DFT results

crystal, symmetry, system, functional, result
CoNiSi4, R-3m, -, optB88-vdW, electronic density of states near the Fermi level (within about 0.4 eV) 0.207 states/eV per atom
RuFe2, Fmmm, -, revTPSS, electronic density of states near the Fermi level (within about 0.4 eV) 1.020 states/eV per atom; spin polarization near the Fermi level 10.11 %; highest spin magnetic moment among all atomic sites 2.610 μ_B
α-Ti, -, -, LDA, electronic density of states near the Fermi level (within about 0.4 eV) 1.220 states/eV per atom
Ba7Sr, Fm-3m, -, AM05, electronic density of states near the Fermi level (within about 0.4 eV) 1.279 states/eV per atom; ΔE_mix vs. Fm-3m Sr and Fm-3m Ba 2.336 meV per atom
LaPbTe2, P4/mmm, -, LDA, electronic density of states near the Fermi level (within about 0.4 eV) 0.541 states/eV per atom; excess enthalpy over a mechanical mixture of Fm-3m LaTe and Fm-3m PbTe 50.18 meV per atom
IrPt, P4/mmm, -, r2SCAN, electronic density of states near the Fermi level (within about 0.4 eV) 1.229 states/eV per atom
HfNbC2, P4/mmm, 1 + 1 superlattice, PBEsol, "electronic density of states near the Fermi level (within about 0.4 eV) 0.292 states/eV per atom; polycrystalline shear modulus in the Voigt-Reuss-Hill approximation 212.3 GPa; Young's modulus (Voigt–Reuss–Hill average) 510.1 GPa; orientationally averaged unscreened plasma frequency 6.089 eV; intraband plasma frequency ωp (E ∥ ab) 5.887 eV; bare c-axis plasma frequency ωp,c 6.474 eV"
rock-salt LaP, Fm-3m, -, PBE, electronic density of states near the Fermi level (within about 0.4 eV) 0.139 states/eV per atom